Calculated properties

PBEsol run on tetragonal B2AlPSb2 (I-4m2) finished: unit-cell volume = 223.3 Å³, number of atoms in the cell = 12, volume per atom = 18.61 Å³